Simulation summary

Within HSE06, a (01-11)-oriented surface of Ba3SrTa2O9 (space group P-3m1) (outermost layer BaO, subsurface Ba, from the bulk band edges) is found to have a surface electron affinity χ of -0.46 eV.
The (110) surface of HgBeS2 (space group Pna21) (ending in Hg over S, from the bulk band edges) was studied in r²SCAN, where its surface electron affinity χ equals 4.28 eV.